{"compound": "pyrochlore Tm2Ti2O7", "system": "vacant oxygen site (VO), 48f site at (0.42, 0.12, 0.12), most favorable growth conditions for the defect", "method": "r2SCAN with HSE06 band edges", "remark": "further charges may be stable", "E_f(q = +2, E_F = E_VBM) [eV]": -5.44, "E_f(q = +1, E_F = E_VBM) [eV]": -1.76, "E_f(q = 0, E_F = E_VBM) [eV]": 1.69}